Formula  Space group  System  Functional  Remark  Result
Ba₂SrCaSe₄ (barium strontium calcium selenide)  P2/m  (101̄)-oriented surface, Se-terminated, with BaSr beneath, from the bulk band edges  r2SCAN+rVV10  -  surface electron affinity χ 2.22 eV
MgRuGa₂ intermetallic  Cmcm  -  r²SCAN  -  unscreened Drude plasma frequency ħω_p 3.88 eV; smallest principal Drude plasma energy ħω_p 2.51 eV; lowest bulk plasmon energy 16.85 eV; plasmonic quality factor −ε1/ε2 at 633 nm 0.18; αs (opaque sample) 44 %; visible light transmission (VLT) through a 10 nm film 32 %
MnI₃ (manganese iodide)  P6₃/mcm  spin-parallel state  BEEF-vdW  -  atomic volume 40.6 Å³/atom
NaSi (sodium silicide)  C2/c  N substitutional on Si, Wyck. 8f, x/a = 0.06, y/b = 0.2, z/c = 0.69  DD-RSH-CAM  further charges may be stable  (+1/-1) charge transition level above the VBM 1.37 eV; (+1/-1) charge transition level below the CBM 0.47 eV
K₃Ag₃Sb₂ (potassium silver antimonide)  R3̄m  neutral vacant Ag site, 32 atoms per supercell  LDA  doubtful  net spin magnetisation per cell 0.000 Bohr magnetons; maximum atom-resolved spin moment 0.000 Bohr magnetons
usovite-type Fe₂MnCaBa₂F₁₄  -  -  r2SCAN+U  -  EFG tensor eigenvalue Vzz for Fe -2.61 ×10²¹ V/m²; EFG asymmetry (Fe) 0.91
Cu12Al17  I-43m  start: r²SCAN  G0W0 from r2SCAN  -  hot-electron lifetime at 2 eV (G0W0) 12.8 fs; inelastic mean free path of electrons at 2 eV from one-shot GW 7.0 nm; hot-hole lifetime at 2 eV (G0W0) 13.1 fs; hole λ_inel (2 eV, G₀W₀) 6.0 nm; inelastic mean free path of electrons at 5 eV from one-shot GW 1.9 nm
CuGa₂O₁₀Se₃  Pmna  -  r2SCAN+U  -  n(Se 4p) per atom summed over filled states 2.1; band center ε_4p − E_VBM of occupied Se states -4.86 eV; n(O 2p) per atom summed over filled states 4.9; band center ε_2p − E_VBM of occupied O states -2.94 eV
Ge2As2Te5  P-3m1  Sn substituting for Ge, 25% Sn  r2SCAN+rVV10  -  length of lattice vector a 4.138 angstrom; unit-cell edge length c 17.02 angstrom; average distance from the dopant site to its 6 nearest neighbors 3.092 angstrom; change in average atomic volume 2.423 %
Gd2Rh5B4  Fmmm  -  r²SCAN  -  5d-projected local density of states at the Fermi level per eV per gadolinium atom 0.54; 4f-projected local density of states at the Fermi level per eV per gadolinium atom 0.029; 4d-projected local density of states at the Fermi level per eV per rhodium atom 0.22; 2p-projected local density of states at the Fermi level per eV per boron atom 0.14
Au2B2Se3S  C2  -  r²SCAN  has imaginary modes  frequency of the most unstable phonon mode -24 cm-1; ω_max 627 cm-1; zone-center wavenumber νLO of the highest longitudinal mode 606 cm-1
NiPt6Sb  Fmmm  121Sb Mössbauer spectrum  r²SCAN  -  Sb isomer shift relative to InSb 2.15 mm/s; Sb Mössbauer quadrupole coupling constant e²qQ -2.67 mm/s; EFG tensor eigenvalue Vzz for Sb 6.10 ×10²¹ V/m²; EFG asymmetry (Sb) 0.34
MnNiO₂F₂  P2/c  -  r2SCAN+U  -  bulk elastic modulus 155 GPa
Rh₂WIn intermetallic  P4/mmm  -  r²SCAN  -  modulus of elasticity in shear 107 GPa; Young's modulus (Y) 276 GPa; Poisson coefficient 0.29; crystal density 13.5 g cm⁻³; bulk modulus (K) 221 GPa; elastic anisotropy (universal index) 0.33
Cd₀.₇₃₃Sr₀.₂₆₇CN₂  R3̄m  chemically disordered alloy  HSE06  -  computed band gap including spin-orbit coupling 3.79 eV
CsMn(SCN)3  P21/c  -  r²SCAN  -  Neel temperature 35 K; magnetic transition temperature from mean-field theory (MFT) 96 K; paramagnetic Curie–Weiss temperature -92 K; magnon bandwidth 11 meV; maximum spin wave speed c_max 7.0 km/s
Cu2SnCl6  R-3  sheet, 1 layer  LDA  -  surface ionization energy 6.23 eV
P₂TeS₆  R3  vacant S site, Wyckoff position 9b at (0, 0.68, 0.14)  r2SCAN+rVV10 with HSE06 band edges  From another starting structure this defect rearranged the whole cell, so a lower form exists, its energies are upper limits, and its levels may be wrong  ZPL energy for electron capture by the -1 charge state 1.01 eV; E_rel (e⁻ capture at q = -1) 0.53 eV; avg. phonon energy (e⁻ capture at q = -1) 32 meV; lower-bound Huang-Rhys factor for capture of an electron by the defect with charge -1 16.4; classical barrier for nonradiative electron capture in the -1 charge state 0.11 eV; luminescence band maximum for radiative capture of an electron by the defect with charge -1 0.49 eV
La₂S₃O₁₂  R3̄c  -  r2SCAN with spin–orbit coupling  -  valence-band spin splitting Δv 0.00 meV; linear-in-k valence-band spin-splitting parameter 0.00 eV Å; CB spin splitting 0.00 meV; conduction-band spin-splitting coefficient α 0.00 eV Å
Co4Ni4N  I4/mmm  -  PBEsol  -  atomic volume 9.9 Å³/atom
AgGeTe₄  P2₁/m  -  r2SCAN+rVV10  -  density of states at the Fermi energy 0.45 per eV per atom
BaAsBS₄  C2/m  -  PBEsol  -  computed electronic band gap 2.07 eV
BaNi₃P₄O₁₄  P2₁/c  -  r2SCAN+U  -  elastic constant C46 0.0 GPa
PtTl₂As₂S₆  P3̄  -  r2SCAN with spin–orbit coupling  -  valence-band spin splitting Δv 0.00 meV; linear-in-k valence-band spin-splitting parameter 0.00 eV Å; CB spin splitting 0.00 meV; conduction-band spin-splitting coefficient α 0.00 eV Å